Crystal & Symmetry & Method & Electronic heat capacity coefficient γ [mJ/(mol K²)] \\
\hline
Co3PdTe8 & C2/m, No. 12 & PBEsol+DMFT & 13.73 \\